First-principles data

According to r2SCAN meta-GGA, Ag1 Mg2 N1 in Cmcm, orthorhombic has an ω_p of 4.42 eV, a root mean square (RMS) electron velocity on the Fermi surface of 7.53 ×10⁵ m/s, a ρλ of 20.9 ×10⁻¹⁶ Ω m², a lowest plasma frequency ω_p of 1.34 eV, a maximum plasma frequency of 6.16 eV and a product of bulk resistivity and mean free path (ρ_0λ) along the optimal axis of 11.5 ×10⁻¹⁶ Ω m². At the r2SCAN meta-GGA level, Ca2 Pd6 Pt3 Sr1 in R-3m, rhombohedral shows an ω_p of 3.03 eV, a root mean square (RMS) electron velocity on the Fermi surface of 3.16 ×10⁵ m/s, a ρλ of 19.2 ×10⁻¹⁶ Ω m², a lowest plasma frequency ω_p of 2.76 eV, a maximum plasma frequency of 3.15 eV and a product of bulk resistivity and mean free path (ρ_0λ) along the optimal axis of 17.5 ×10⁻¹⁶ Ω m². At the r2SCAN meta-GGA level, Pt3 S1 Se4 Y8 in R-3m, rhombohedral shows an ω_p of 2.45 eV, a root mean square (RMS) electron velocity on the Fermi surface of 3.01 ×10⁵ m/s, a ρλ of 27.0 ×10⁻¹⁶ Ω m², a lowest plasma frequency ω_p of 2.27 eV, a maximum plasma frequency of 2.78 eV and a product of bulk resistivity and mean free path (ρ_0λ) along the optimal axis of 22.5 ×10⁻¹⁶ Ω m². At the r2SCAN meta-GGA level, Hf2Ta2Ru in I4/mmm shows an ω_p of 5.11 eV, a root mean square (RMS) electron velocity on the Fermi surface of 4.17 ×10⁵ m/s, a ρλ of 8.41 ×10⁻¹⁶ Ω m², a lowest plasma frequency ω_p of 2.72 eV, a maximum plasma frequency of 5.96 eV and a product of bulk resistivity and mean free path (ρ_0λ) along the optimal axis of 6.33 ×10⁻¹⁶ Ω m². According to r2SCAN meta-GGA, Ca3 Zn8 in Immm, orthorhombic has an ω_p of 5.84 eV, a root mean square (RMS) electron velocity on the Fermi surface of 7.23 ×10⁵ m/s, a ρλ of 11.0 ×10⁻¹⁶ Ω m², a lowest plasma frequency ω_p of 4.97 eV, a maximum plasma frequency of 6.31 eV and a product of bulk resistivity and mean free path (ρ_0λ) along the optimal axis of 9.17 ×10⁻¹⁶ Ω m². At the r2SCAN meta-GGA level, PtAu2Zn4 in Cmmm shows an ω_p of 6.52 eV, a root mean square (RMS) electron velocity on the Fermi surface of 9.52 ×10⁵ m/s, a ρλ of 11.6 ×10⁻¹⁶ Ω m², a lowest plasma frequency ω_p of 6.32 eV, a maximum plasma frequency of 6.83 eV and a product of bulk resistivity and mean free path (ρ_0λ) along the optimal axis of 10.9 ×10⁻¹⁶ Ω m². According to r2SCAN meta-GGA, La2Pd4Pt2P in I4/mmm has an ω_p of 4.09 eV, a root mean square (RMS) electron velocity on the Fermi surface of 6.79 ×10⁵ m/s, a ρλ of 20.6 ×10⁻¹⁶ Ω m², a lowest plasma frequency ω_p of 2.82 eV, a maximum plasma frequency of 5.86 eV and a product of bulk resistivity and mean free path (ρ_0λ) along the optimal axis of 10.1 ×10⁻¹⁶ Ω m². At the r²SCAN+rVV10 level, Pb2 Se6 Sn3 in C2/m, monoclinic shows an ω_p of 0.91 eV, a root mean square (RMS) electron velocity on the Fermi surface of 2.50 ×10⁵ m/s, a ρλ of 158 ×10⁻¹⁶ Ω m², a lowest plasma frequency ω_p of 0.81 eV, a maximum plasma frequency of 0.95 eV and a product of bulk resistivity and mean free path (ρ_0λ) along the optimal axis of 141 ×10⁻¹⁶ Ω m². At the r2SCAN meta-GGA level, TiMn2B4 in Immm shows an ω_p of 3.84 eV, a root mean square (RMS) electron velocity on the Fermi surface of 4.26 ×10⁵ m/s, a ρλ of 15.1 ×10⁻¹⁶ Ω m², a lowest plasma frequency ω_p of 3.33 eV, a maximum plasma frequency of 4.36 eV and a product of bulk resistivity and mean free path (ρ_0λ) along the optimal axis of 12.0 ×10⁻¹⁶ Ω m². According to r2SCAN meta-GGA, V4Fe4Ir5 in I4/m has an ω_p of 2.75 eV, a root mean square (RMS) electron velocity on the Fermi surface of 2.16 ×10⁵ m/s, a ρλ of 15.8 ×10⁻¹⁶ Ω m², a lowest plasma frequency ω_p of 2.10 eV, a maximum plasma frequency of 3.71 eV and a product of bulk resistivity and mean free path (ρ_0λ) along the optimal axis of 9.01 ×10⁻¹⁶ Ω m². At the r2SCAN meta-GGA level, Ca3Ag2Sn3 in Cmcm shows an ω_p of 3.26 eV, a root mean square (RMS) electron velocity on the Fermi surface of 5.34 ×10⁵ m/s, a ρλ of 25.9 ×10⁻¹⁶ Ω m², a lowest plasma frequency ω_p of 2.78 eV, a maximum plasma frequency of 4.03 eV and a product of bulk resistivity and mean free path (ρ_0λ) along the optimal axis of 16.9 ×10⁻¹⁶ Ω m². At the r2SCAN meta-GGA level, Al1 Pt6 Sc1 in P4/mmm, tetragonal shows an ω_p of 4.58 eV, a root mean square (RMS) electron velocity on the Fermi surface of 4.32 ×10⁵ m/s, a ρλ of 11.2 ×10⁻¹⁶ Ω m², a lowest plasma frequency ω_p of 4.39 eV, a maximum plasma frequency of 4.67 eV and a product of bulk resistivity and mean free path (ρ_0λ) along the optimal axis of 10.8 ×10⁻¹⁶ Ω m². According to r2SCAN meta-GGA, Ge1 Pt1 Si1 Sr1 in Cmcm, orthorhombic has an ω_p of 4.69 eV, a root mean square (RMS) electron velocity on the Fermi surface of 6.73 ×10⁵ m/s, a ρλ of 15.9 ×10⁻¹⁶ Ω m², a lowest plasma frequency ω_p of 2.80 eV, a maximum plasma frequency of 5.88 eV and a product of bulk resistivity and mean free path (ρ_0λ) along the optimal axis of 10.1 ×10⁻¹⁶ Ω m². At the r2SCAN meta-GGA level, Al5 Si1 in P-62m, hexagonal shows an ω_p of 11.46 eV, a root mean square (RMS) electron velocity on the Fermi surface of 14.4 ×10⁵ m/s, a ρλ of 5.56 ×10⁻¹⁶ Ω m², a lowest plasma frequency ω_p of 11.25 eV, a maximum plasma frequency of 11.87 eV and a product of bulk resistivity and mean free path (ρ_0λ) along the optimal axis of 5.08 ×10⁻¹⁶ Ω m². According to r2SCAN meta-GGA, In2 La5 Ni1 in Pbam, orthorhombic has an ω_p of 1.89 eV, a root mean square (RMS) electron velocity on the Fermi surface of 2.02 ×10⁵ m/s, a ρλ of 30.0 ×10⁻¹⁶ Ω m², a lowest plasma frequency ω_p of 1.75 eV, a maximum plasma frequency of 1.98 eV and a product of bulk resistivity and mean free path (ρ_0λ) along the optimal axis of 26.9 ×10⁻¹⁶ Ω m². At the r2SCAN meta-GGA level, AlCr4Se8 in F-43m shows an ω_p of 0.80 eV, a root mean square (RMS) electron velocity on the Fermi surface of 0.81 ×10⁵ m/s, a ρλ of 70.1 ×10⁻¹⁶ Ω m² and a spin polarisation of the current of 100 %. At the r2SCAN meta-GGA level, Sc1 Ti1 Zn2 in P4/mmm, tetragonal shows an ω_p of 3.34 eV, a root mean square (RMS) electron velocity on the Fermi surface of 4.34 ×10⁵ m/s, a ρλ of 20.0 ×10⁻¹⁶ Ω m², a lowest plasma frequency ω_p of 2.76 eV, a maximum plasma frequency of 4.28 eV and a product of bulk resistivity and mean free path (ρ_0λ) along the optimal axis of 12.9 ×10⁻¹⁶ Ω m². According to r²SCAN+rVV10, Au3 Sb2 Sn2 in C2/m, monoclinic has an ω_p of 5.91 eV, a root mean square (RMS) electron velocity on the Fermi surface of 9.14 ×10⁵ m/s, a ρλ of 13.7 ×10⁻¹⁶ Ω m², a lowest plasma frequency ω_p of 4.77 eV, a maximum plasma frequency of 6.57 eV and a product of bulk resistivity and mean free path (ρ_0λ) along the optimal axis of 11.1 ×10⁻¹⁶ Ω m². According to r2SCAN meta-GGA, Fe3 Mn1 P2 in Pmc2_1, orthorhombic has an ω_p of 1.85 eV, a root mean square (RMS) electron velocity on the Fermi surface of 1.64 ×10⁵ m/s, a ρλ of 26.5 ×10⁻¹⁶ Ω m², a lowest plasma frequency ω_p of 1.75 eV, a maximum plasma frequency of 1.91 eV and a product of bulk resistivity and mean free path (ρ_0λ) along the optimal axis of 26.0 ×10⁻¹⁶ Ω m². According to r2SCAN meta-GGA, Ge2 Mn3 Sc3 Si1 in P-62m, hexagonal has an ω_p of 1.29 eV, a root mean square (RMS) electron velocity on the Fermi surface of 1.42 ×10⁵ m/s, a ρλ of 45.5 ×10⁻¹⁶ Ω m², a lowest plasma frequency ω_p of 0.71 eV, a maximum plasma frequency of 2.00 eV and a product of bulk resistivity and mean free path (ρ_0λ) along the optimal axis of 20.2 ×10⁻¹⁶ Ω m². According to r2SCAN meta-GGA, Fe2 Ir3 Zn1 in P4/mmm, tetragonal has an ω_p of 5.18 eV, a root mean square (RMS) electron velocity on the Fermi surface of 6.30 ×10⁵ m/s, a ρλ of 14.4 ×10⁻¹⁶ Ω m², a lowest plasma frequency ω_p of 4.24 eV, a maximum plasma frequency of 5.59 eV and a product of bulk resistivity and mean free path (ρ_0λ) along the optimal axis of 12.2 ×10⁻¹⁶ Ω m². At the r²SCAN+rVV10 level, Hf1 Ta1 Te4 in P2/m, monoclinic shows an ω_p of 3.55 eV, a root mean square (RMS) electron velocity on the Fermi surface of 5.60 ×10⁵ m/s, a ρλ of 22.7 ×10⁻¹⁶ Ω m², a lowest plasma frequency ω_p of 1.04 eV, a maximum plasma frequency of 4.34 eV and a product of bulk resistivity and mean free path (ρ_0λ) along the optimal axis of 15.5 ×10⁻¹⁶ Ω m². According to r2SCAN meta-GGA, Al2 Pd3 Sc3 in P6_3/mcm, hexagonal has an ω_p of 3.54 eV, a root mean square (RMS) electron velocity on the Fermi surface of 3.67 ×10⁵ m/s, a ρλ of 16.0 ×10⁻¹⁶ Ω m², a lowest plasma frequency ω_p of 3.00 eV, a maximum plasma frequency of 4.42 eV and a product of bulk resistivity and mean free path (ρ_0λ) along the optimal axis of 10.4 ×10⁻¹⁶ Ω m². According to r2SCAN meta-GGA, V3Ru4Si in R-3m has an ω_p of 2.88 eV, a root mean square (RMS) electron velocity on the Fermi surface of 2.47 ×10⁵ m/s, a ρλ of 16.0 ×10⁻¹⁶ Ω m², a lowest plasma frequency ω_p of 1.93 eV, a maximum plasma frequency of 3.25 eV and a product of bulk resistivity and mean free path (ρ_0λ) along the optimal axis of 12.9 ×10⁻¹⁶ Ω m². At the r2SCAN meta-GGA level, Au2 In2 Sr1 in P4/nmm, tetragonal shows an ω_p of 5.07 eV, a root mean square (RMS) electron velocity on the Fermi surface of 7.67 ×10⁵ m/s, a ρλ of 15.2 ×10⁻¹⁶ Ω m², a lowest plasma frequency ω_p of 3.71 eV, a maximum plasma frequency of 5.63 eV and a product of bulk resistivity and mean free path (ρ_0λ) along the optimal axis of 12.1 ×10⁻¹⁶ Ω m². At the r2SCAN meta-GGA level, P1 Te1 Ti2 in R3m, rhombohedral shows an ω_p of 3.85 eV, a root mean square (RMS) electron velocity on the Fermi surface of 4.01 ×10⁵ m/s, a ρλ of 13.7 ×10⁻¹⁶ Ω m², a lowest plasma frequency ω_p of 3.79 eV, a maximum plasma frequency of 3.98 eV and a product of bulk resistivity and mean free path (ρ_0λ) along the optimal axis of 12.9 ×10⁻¹⁶ Ω m². According to r2SCAN meta-GGA, Ge1 Nb1 Zr1 in P4/nmm, tetragonal has an ω_p of 4.11 eV, a root mean square (RMS) electron velocity on the Fermi surface of 5.34 ×10⁵ m/s, a ρλ of 17.5 ×10⁻¹⁶ Ω m², a lowest plasma frequency ω_p of 2.78 eV, a maximum plasma frequency of 4.64 eV and a product of bulk resistivity and mean free path (ρ_0λ) along the optimal axis of 14.8 ×10⁻¹⁶ Ω m². At the r2SCAN meta-GGA level, Bi1 In8 Mg2 in P4/mmm, tetragonal shows an ω_p of 6.62 eV, a root mean square (RMS) electron velocity on the Fermi surface of 10.7 ×10⁵ m/s, a ρλ of 12.6 ×10⁻¹⁶ Ω m², a lowest plasma frequency ω_p of 6.59 eV, a maximum plasma frequency of 6.67 eV and a product of bulk resistivity and mean free path (ρ_0λ) along the optimal axis of 12.0 ×10⁻¹⁶ Ω m². According to r2SCAN meta-GGA, Al3 Ru1 Sn2 Y3 in P-62m, hexagonal has an ω_p of 1.57 eV, a root mean square (RMS) electron velocity on the Fermi surface of 2.67 ×10⁵ m/s, a ρλ of 60.3 ×10⁻¹⁶ Ω m², a lowest plasma frequency ω_p of 1.52 eV, a maximum plasma frequency of 1.59 eV and a product of bulk resistivity and mean free path (ρ_0λ) along the optimal axis of 59.6 ×10⁻¹⁶ Ω m². According to r2SCAN meta-GGA, LaCu9Si4 in I4/mcm has an ω_p of 2.95 eV, a root mean square (RMS) electron velocity on the Fermi surface of 4.68 ×10⁵ m/s, a ρλ of 28.2 ×10⁻¹⁶ Ω m², a lowest plasma frequency ω_p of 2.61 eV, a maximum plasma frequency of 3.10 eV and a product of bulk resistivity and mean free path (ρ_0λ) along the optimal axis of 25.5 ×10⁻¹⁶ Ω m². According to r2SCAN meta-GGA, Co1 Zn1 Zr4 in P4/mcc, tetragonal has an ω_p of 2.73 eV, a root mean square (RMS) electron velocity on the Fermi surface of 2.05 ×10⁵ m/s, a ρλ of 14.9 ×10⁻¹⁶ Ω m², a lowest plasma frequency ω_p of 2.61 eV, a maximum plasma frequency of 2.95 eV and a product of bulk resistivity and mean free path (ρ_0λ) along the optimal axis of 12.4 ×10⁻¹⁶ Ω m². According to r2SCAN meta-GGA, Hf5Ru4Ir in P4/mmm has an ω_p of 3.95 eV, a root mean square (RMS) electron velocity on the Fermi surface of 5.74 ×10⁵ m/s, a ρλ of 19.7 ×10⁻¹⁶ Ω m², a lowest plasma frequency ω_p of 3.30 eV, a maximum plasma frequency of 4.24 eV and a product of bulk resistivity and mean free path (ρ_0λ) along the optimal axis of 17.1 ×10⁻¹⁶ Ω m².